Computed values

Zn$_3$HgTe$_4$ (No. 215) | PET-OMAD-S (machine-learned potential) | unit-cell volume: 236.5 Å³ | number of formula units Z: 1
Sr$_2$CdZrO$_5$ (No. 46) | r2SCAN meta-GGA | volume of the conventional unit cell: 563.8 Å³ | number of atoms in the cell: 36
ZnO (P42/mnm) | r2SCAN meta-GGA | unit cell volume (Z = 4): 99.37 Å³ | volume per atom: 12.42 Å³
paraelectric antimony sulfoiodide (No. 62) | rev-vdW-DF2 | unit cell volume (Z = 4): 355.9 Å³